First-principles data

Calculations on I4/mmm Ba2ZrO4(110) on P21/c Bi2O3(010) with r2SCAN+rVV10 with HSE06 band edges yield a barrier height for holes going from the film to the substrate of 0.31 eV. With r2SCAN+rVV10 with HSE06 band edges, we obtain for a cubic KMgF3(100)/cubic SrTiO3(100) junction, coincidence cell 3 a barrier height for holes going from the film to the substrate of -2.36 eV and a barrier height for electrons going from the substrate to the film of 4.10 eV.